With r2SCAN, we obtain for vanadium ruthenium silicide (V<sub>2</sub>RuSi) in #40 (spin-orbit: if heavy) an electron-phonon-coupling-weighted log-average phonon energy of 27.2 meV, a London magnetic penetration depth of the defect-free crystal (r2SCAN plus any SOC correction) of 52 nm, a clean-limit coherence length (r2SCAN, with any SOC correction) of 970 nm and a r2SCAN λ⟨ω²⟩ with spin-orbit correction where applied of 343 meV². Calculations on titanium oxide (Ti<sub>6</sub>O) in #163 with PBEsol yield an electron-phonon-coupling-weighted log-average phonon energy of 16.9 meV, a clean-limit London penetration depth of 115 nm, a superconducting coherence length in the clean limit of 339 nm, a superconducting gap variation over the Fermi surface of 135 % and a twice the first moment of the Eliashberg function α²F(ω) of 218 meV². Calculations on Ti<sub>3</sub>Nb<sub>2</sub>C<sub>3</sub>N<sub>2</sub> in #166 with PBEsol yield an electron-phonon-coupling-weighted log-average phonon energy of 35.7 meV, a clean-limit London penetration depth of 40 nm, a superconducting coherence length in the clean limit of 81 nm, a superconducting gap variation over the Fermi surface of 36 % and a twice the first moment of the Eliashberg function α²F(ω) of 1268 meV².